Hf2N2Te in I4/mmm, No. 139 / r2SCAN+rVV10 / volume of the unit cell 169.5 Å³ / number of atoms in the cell 10